Calculated properties

* PtCu4Zn5 (P4/mmm): r²SCAN convex hull distance ΔE_hull 26 meV/atom, cohesive energy 3.06 eV/atom, N(EF) 0.24 per eV per atom, bare electronic specific heat coefficient γ 5.7 mJ/(mol K²), D_calc 10.08 g cm⁻³, ΔHf (incl. SOC) -0.196 eV/atom
* orthorhombic ruthenium monoboride (RuB) (Immm), (010) surface, t_film = 4.9 Å: PBEsol+DMFT Sommerfeld parameter γ 4.400 mJ/(mol K²)